CoAuTe4 [P2/m] was studied in r2SCAN+rVV10, where its energy above the ground-state hull equals 6 meV atom⁻¹, its cohesive energy per atom equals 3.26 eV per atom, its total DOS at the Fermi energy equals 0.25 per eV per atom, its unenhanced Sommerfeld coefficient γ equals 3.54 mJ/(mol K²), its mass density equals 8.38 g/cm3 and its DFT+SOC formation energy equals -0.124 eV per atom.

Y2Pt3GaAl4 [P-4m2] was studied in r²SCAN, where its energy above the ground-state hull equals 47 meV atom⁻¹, its cohesive energy per atom equals 5.31 eV per atom, its total DOS at the Fermi energy equals 0.56 per eV per atom, its unenhanced Sommerfeld coefficient γ equals 13.3 mJ/(mol K²), its mass density equals 8.48 g/cm3 and its DFT+SOC formation energy equals -1.055 eV per atom.

Within r²SCAN, TiAgB [R-3m] is found to have an energy above the ground-state hull of 82 meV atom⁻¹, a cohesive energy per atom of 5.09 eV per atom, a total DOS at the Fermi energy of 0.45 per eV per atom, an unenhanced Sommerfeld coefficient γ of 3.18 mJ/(mol K²) and a mass density of 7.01 g/cm3.

La2Cu3Zn [Fmmm] was studied in r²SCAN, where its energy above the ground-state hull equals 14 meV atom⁻¹, its cohesive energy per atom equals 3.73 eV per atom, its total DOS at the Fermi energy equals 0.60 per eV per atom, its unenhanced Sommerfeld coefficient γ equals 8.52 mJ/(mol K²) and its mass density equals 6.97 g/cm3.